Simulation summary

At the r2SCAN+SOC level, the neutral point defect V_{Pt} (next to 4 Ga and 8 Pt) in intermetallic HfPt6Ga (space group P4/mmm) (simulation box of 32 atoms) shows a density of states within about 0.4 eV of the Fermi level of 0.444 states/eV per atom. According to r2SCAN, intermetallic Nb6WIr (space group Amm2) has a plasma frequency of 5.52 eV, a rms Fermi velocity of 6.23 ×10⁵ m/s, a resistivity times mean free path of 10.9 ×10⁻¹⁶ Ω m², a lowest plasma frequency of 5.10 eV, a highest plasma frequency of 6.19 eV and a resistivity times mean free path along best axis of 8.98 ×10⁻¹⁶ Ω m². At the r2SCAN+rVV10 level, Rb3Rh2Br9 (rubidium rhodium bromide) (space group P63/mmc) shows a hole mass (in the ab plane) of 6.8 m_e and a hole mass (along c) of 6.0 m_e. At the r2SCAN level, intermetallic Ru3Pt2 (space group R3m) shows a bulk modulus of 301 GPa.